Pb incorporated on Ge or Si sites at the boundary between the Ge layer and the underlying Si(111), sheet concentration of 1.95×10¹⁴ atoms/cm²; HSE; energy relative to the main interface site (in place of Si, in the interior of Si): 0.09 eV; energy relative to the main interface site (in place of Si, in the third atomic layer of Si): 0.08 eV; energy relative to the main interface site (in place of Si, in the first atomic layer of Si): 0.00 eV; energy relative to the main interface site (in place of Ge, in the interior of Ge): 0.12 eV
B_Al or B_Ga at the AlN/GaN(0001) interface, sheet concentration of 2.85×10¹⁴ atoms/cm²; r²SCAN; energy relative to the main interface site (in place of Ga, in the interior of GaN): 0.00 eV; energy relative to the main interface site (in place of Ga, in the fifth atomic layer of GaN): 0.00 eV; energy relative to the main interface site (in place of Ga, in the third atomic layer of GaN): 0.00 eV; energy relative to the main interface site (in place of Ga, in the first atomic layer of GaN): 0.00 eV; energy relative to the main interface site (in place of Al, in the second atomic layer of AlN): 0.12 eV; energy relative to the main interface site (in place of Al, in the interior of AlN): 0.14 eV